{"formula": "NaPbInCl4", "sg": "#11", "xc": "r2SCAN+rVV10", "V_zz(In) [×10²¹ V/m²]": 7.00, "asymmetry parameter η of the In EFG tensor": 0.60, "magnitude of the In quadrupole coupling constant [MHz]": 131, "highest nuclear quadrupole resonance frequency of indium [MHz]": 21.1}
{"formula": "hexagonal lanthana", "case": "carbon substitutional on lanthanum (C(La))", "xc": "HSE", "remark": "C_La can rearrange into a lower defect; the host may rearrange around C_La(+3)", "M_tot (q = +3) [Bohr magnetons]": 2}
{"formula": "Mn2CoAl", "sg": "#99", "xc": "r²SCAN", "slope of ln(magnetic moment) vs. ln(volume)": 1.20}
{"formula": "HfH2S", "sg": "P-3m1", "xc": "HSE", "calculated smallest valence-to-conduction band separation at the same k-point [eV]": 1.73}
{"formula": "ordered Mg0.8Cd0.2Se", "sg": "#160", "xc": "r2SCAN+rVV10", "total magnetic moment per atom [μB/atom]": 0.00}
{"formula": "aluminium phosphate (AlPO4)", "sg": "#5", "xc": "r²SCAN", "E_hull [meV per atom]": 14, "cohesive energy (E_coh) [eV atom⁻¹]": 5.90, "density ρ [g/cm³]": 2.09, "measured": "AlPO4 (berlinite, P3121): density 2.58 g/cm³"}
{"formula": "BaNiPuSe3", "sg": "#63", "xc": "r2SCAN+rVV10", "Drude plasma frequency [eV]": 0.90, "rms Fermi velocity ⟨v_F²⟩^(1/2) [×10⁵ m/s]": 1.16, "ρλ [×10⁻¹⁶ Ω m²]": 83.4, "ω_p,min [eV]": 0.34, "plasma frequency along the direction where it is highest [eV]": 1.28, "ρλ along the most favorable axis [×10⁻¹⁶ Ω m²]": 42.4}
{"formula": "SrSn2Sb2", "sg": "#166", "xc": "r2SCAN+rVV10", "modulus of rigidity (G) [GPa]": 28.9, "Young modulus [GPa]": 70.2, "Poisson's ratio (μ)": 0.21, "density ρ [g/cm³]": 5.88, "hydrostatic bulk modulus [GPa]": 39.8, "universal elastic anisotropy index": 1.4}